Calculated properties

crystal & symmetry & functional & remark & result \\
\hline
amorphous Sn0.71Ga0.21In0.08Ox & - & r2SCAN+rVV10 & a learned potential made the glass & κ_min (Cahill-Pohl, 300 K) 0.99 W/mK; high-T Cahill-Watson-Pohl minimum thermal conductivity 1.1 W/mK; compressional wave velocity 5.44 km/s; transverse sound speed c_T 2.76 km/s \\
Nb2Ni & I4/mcm, no. 140 & MACE-MPA-0 (machine-learned potential) & - & volume per atom 16.0 A^3/atom \\
CsLi2BiBr6 & R-3, no. 148 & SevenNet-0 (machine-learned potential) & without LO-TO splitting & highest Γ-point phonon frequency 199 cm^-1 \\
MgYAu2Cd2 & P-3m1, no. 164 & DFT-PBEsol & - & wavenumber of the lowest-lying optical phonon at the Brillouin zone centre (negative if imaginary) 51.30 cm^-1 \\